Crystal, Symmetry, Method, Sommerfeld coefficient [mJ/(mol K²)]
V2RuN, P63/mmc, PBEsol with the coupling to phonons, 7.89